Computed values

Crystal, Space group, Case, Method, Result
SnBaLi₂Te₄, #121, -, r2SCAN+rVV10, density 4.88 g/cm³; energy above competing phases 2 meV/atom; cohesive energy 3.43 eV/atom
Nb₂MgS₄, #58, at 300 K, r²SCAN, lattice thermal conductivity 15 W/(m K); isotopically pure lattice thermal conductivity 15 W/(m K); lattice thermal conductivity in 100 nm grains 8.7 W/(m K); lattice thermal diffusivity 7.4 mm²/s; isochoric heat capacity 1.98 MJ/(m³ K); heat capacity weighted anharmonic linewidth percent of frequency 0.64
GaRh₂YCa, #44, "(011) face, Ga termination above Rh", r²SCAN, work function 4.12 eV
beryllium selenide (110)/cadmium diphosphide (100) interface, -, -, r2SCAN+rVV10 with HSE06 band edges, valence offset (film less substrate) -0.546 eV; conduction offset (film less substrate) 0.672 eV